* ternary skutterudite Rh2Ge3Se3 [R-3, No. 148], As-on-Se substitution, 18f lattice site located at 0.02, 0.19, 0.33: HSE06 (−/0) acceptor level above the valence band 0.00 eV, (−/0) acceptor level below the conduction band 0.97 eV
* Rh(001) coating on Zr-terminated orthorhombic perovskite-type CaZrO3(010): r²SCAN+rVV10 with HSE06 band edges φBn 2.74 eV
* C12H10CoKN10 [C2/c, No. 15]: r²SCAN+rVV10 shifted to the HSE06 gap direct optical absorption onset E_onset at 1 μm⁻¹ 5.99 eV, calculated absorption threshold measured from the band-gap energy 0.13 eV, direct optical absorption onset E_onset at 10 μm⁻¹ 6.51 eV, direct contribution to the absorption coefficient at 589 nm 0.00 per μm, ideal solar cell efficiency for a 0.5 μm thick absorber with direct absorption only 0.0 %
* Ba2P2Se6 [R-3, No. 148]: r²SCAN+rVV10 shifted to the HSE06 gap calculated absorption threshold measured from the band-gap energy 0.40 eV, direct optical absorption onset E_onset at 10 μm⁻¹ 3.21 eV, direct contribution to the absorption coefficient at 589 nm 0.00 per μm, ideal solar cell efficiency for a 0.5 μm thick absorber with direct absorption only 10.7 %